Calculated properties

[r2SCAN] orthorhombic NiGe (space group Pnma): increase in Raman shift of the highest-energy Raman-allowed mode under a linear compression of 1% = 13.2 cm⁻¹